Computed values

DFT-PBE gives AcPt2 [P6/mmm] a net magnetic moment of 0.00 μB per atom.
DFT-r2SCAN predicts that K2Ni3S4 [Fddd] has a net magnetic moment of 0.00 μB per atom.
DFT-r2SCAN predicts that Be1 Os3 Si2 Zr3 [#189] has a net magnetic moment of 0.00 μB per atom.
r2SCAN+rVV10 predicts that Ba1 Bi1 F6 [#1] has a net magnetic moment of 0.00 μB per atom.
DFT-r2SCAN gives B2 Fe2 O7 Sr1 [#148] a net magnetic moment of 0.00 μB per atom.
DFT-PBE predicts that N2 Rb1 Ta1 [#166] has a net magnetic moment of 0.00 μB per atom.
r2SCAN+rVV10 gives AlHSe [C2/c] a net magnetic moment of 0.00 μB per atom.
DFT-r2SCAN gives Fe1 Mo1 O12 S3 [#148] a net magnetic moment of 0.12 μB per atom.
DFT-r2SCAN predicts that LiGe(CN2)N [P3m1] has a net magnetic moment of 0.00 μB per atom.
r2SCAN+rVV10 predicts that Br1 Fe1 Se1 [#31] has a net magnetic moment of 0.00 μB per atom.
DFT-r2SCAN predicts that GaAlV2O8 [P2] has a net magnetic moment of 0.00 μB per atom.
DFT-r2SCAN predicts that Co6 Mg1 P4 [#187] (remark: the magnetic order is undecided) has a net magnetic moment of 0.18 μB per atom.
DFT-PBE gives B16 W3 [#156] a net magnetic moment of 0.00 μB per atom.
DFT-r2SCAN gives Be1 P1 Si1 [#166] a net magnetic moment of 0.00 μB per atom.
DFT-r2SCAN predicts that B3 Rh6 Ta1 [#186] has a net magnetic moment of 0.00 μB per atom.
r2SCAN+rVV10 predicts that TaNS [R-3m] has a net magnetic moment of 0.00 μB per atom.
r2SCAN+rVV10 predicts that Cu1 Rb3 S2 [#167] has a net magnetic moment of 0.00 μB per atom.
DFT-r2SCAN gives Os2 V1 [#174] a net magnetic moment of 0.00 μB per atom.
r2SCAN+U predicts that Bi2Fe2Al2O9 [Pbam] has a net magnetic moment of 0.00 μB per atom.
DFT-r2SCAN predicts that Dy2O3 [P6322] (remark: 4f moments left out) has a net magnetic moment of 0.00 μB per atom.
r2SCAN+rVV10 gives Be1 Br5 Li1 Pd1 [#11] a net magnetic moment of 0.00 μB per atom.
DFT-HSE06 predicts that ZnGeO3 (zinc metagermanate) [#167] has a net magnetic moment of 0.00 μB per atom.
DFT-r2SCAN predicts that CsTaF6 [Pa-3] has a net magnetic moment of 0.00 μB per atom.
DFT-r2SCAN gives Ca2MgWO6 [R3] a net magnetic moment of 0.00 μB per atom.